GGA-PBEsol run on Ca3HfSnO7 (No. 107) finished: unit cell volume (Z = 2) = 325.3 Å³
PBE+D3(BJ) run on Sn4C3Ge (P-4m2) finished: unit cell volume = 152.4 Å³, number of atoms in the cell = 8
PBE+D3(BJ) run on zinc blende GaSb finished: unit cell volume (8 atoms) = 230.7 Å³
r²SCAN run on ordered Mg0.25Hg0.25Zn0.5S (No. 156) finished: unit cell volume = 174.8 Å³, number of atoms in the cell = 8
r²SCAN run on TaVC (P3m1) finished: unit cell volume (Z = 1) = 37.08 Å³
MACE-MPA-0 (machine-learned potential) run on In2PAs (No. 156) finished: unit cell volume = 225.1 Å³, number of formula units Z = 2
r²SCAN run on SrCa3Zn2 (No. 99) finished: unit cell volume = 192.0 Å³, number of formula units Z = 1
r²SCAN+D3(BJ)-ATM run on Hf3Zn2CdGa6 (C2/m) finished: unit cell volume = 398.1 Å³, number of formula units Z = 2, volume per atom = 16.59 Å³
GGA-PBEsol run on ScVB4 (No. 191) finished: unit cell volume (Z = 1) = 51.66 Å³
PET-OMAD-S+D3(BJ) (machine-learned potential) run on WMoS2Se2 (No. 187) finished: unit cell volume = 105.4 Å³, number of formula units Z = 1, volume per atom = 17.56 Å³
GGA-PBEsol run on InScN2 (No. 8) finished: unit cell volume = 353.5 Å³, number of formula units Z = 6, volume per atom = 14.73 Å³
r²SCAN+rVV10 run on VTaC2 (No. 174) finished: unit cell volume (Z = 3) = 130.6 Å³
r²SCAN+rVV10 run on CsSnCl3 (No. 62) finished: unit cell volume = 666.6 Å³, number of formula units Z = 4
PET-MAD-S 1.6 (machine-learned potential) run on NbIr (No. 123) finished: unit cell volume (2 atoms) = 31.96 Å³
GGA-PBEsol run on Rb2AgBiCl6 (No. 225) finished: unit cell volume = 1198 Å³, number of formula units Z = 4
GGA-PBEsol run on BaCO3 (R3m) finished: unit cell volume (hexagonal axes, 15 atoms) = 224.1 Å³
r²SCAN run on CaAlSi (No. 109) finished: unit cell volume = 264.1 Å³, number of formula units Z = 4
GGA-PBEsol run on Ta3HfO8 (No. 139) finished: unit cell volume = 246.3 Å³, number of atoms in the cell = 24, volume per atom = 10.26 Å³
r²SCAN+rVV10 run on Ba5Bi2S2 (No. 36) finished: unit cell volume = 1469 Å³, number of atoms in the cell = 36
PET-OMat-S (machine-learned potential) run on U2Zr (No. 191) finished: unit cell volume (3 atoms) = 62.85 Å³
LDA run on LuZrTi2P2 (No. 107) finished: unit cell volume (12 atoms) = 194.1 Å³, volume per atom = 16.18 Å³
r²SCAN+D4 run on H2InI2Br3 (No. 1) finished: unit cell volume = 261.9 Å³, number of formula units Z = 1, volume per atom = 32.74 Å³
GGA-PBEsol run on Rb2NaTa3O9 (No. 164) finished: unit cell volume (Z = 1) = 192.3 Å³
r²SCANh run on chalcopyrite MgSnAs2 finished: unit cell volume (16 atoms) = 439.2 Å³